First-principles data

Compound, Space group, Theory, Result
tetragonal CrO4Sb, "I-4m2, no. 119", r2SCAN+U, "sizes of spin moments (with spin-orbit coupling, Cr) 2.45 μB"
trigonal Br7Ce3I, "P3m1, no. 156", r2SCAN+rVV10, "sizes of spin moments (with spin-orbit coupling, Ce) 1.26 μB; net spin moment (with spin-orbit coupling) 3.96 μB per formula unit"
tetragonal CaMnSn, "P4/nmm, no. 129", r²SCAN, "sizes of spin moments (with spin-orbit coupling, Mn) 4.13 μB"
orthorhombic LaO8Pu2U, "Pmmm, no. 47", r²SCAN, "sizes of spin moments (with spin-orbit coupling, U) 0.67 μB; sizes of spin moments (with spin-orbit coupling, Pu) 3.56 μB; net spin moment (with spin-orbit coupling) 8.62 μB per formula unit"
CaCoCmO4, I4mm, r2SCAN+U, "sizes of spin moments (with spin-orbit coupling, Cm) 6.13 μB"
orthorhombic CoTe2V, "Cmce, no. 64", r2SCAN+rVV10, "sizes of spin moments (with spin-orbit coupling, Co) 1.54 μB; sizes of spin moments (with spin-orbit coupling, V) 1.70 μB"
tetragonal Au4HfTi, "P4/mmm, no. 123", r²SCAN, "sizes of spin moments (with spin-orbit coupling, Ti) 0.65 μB; net spin moment (with spin-orbit coupling) 0.70 μB per formula unit"
monoclinic Cl8Fe2NiTl, "Cm, no. 8", r2SCAN+U+rVV10, "sizes of spin moments (with spin-orbit coupling, Ni) 1.64 μB; net spin moment (with spin-orbit coupling) 7.00 μB per formula unit"
orthorhombic Au2NiTe2, "Ibam, no. 72", r²SCAN, "sizes of spin moments (with spin-orbit coupling, Ni) 0.18 μB"
monoclinic Ca4RuSn, "C2/c, no. 15", r²SCAN, "sizes of spin moments (with spin-orbit coupling, Ru) 0.80 μB; net spin moment (with spin-orbit coupling) 0.62 μB per formula unit"
orthorhombic Ca2IrRhSb2, "Ibam, no. 72", r²SCAN, "sizes of spin moments (with spin-orbit coupling, Rh) 0.22 μB"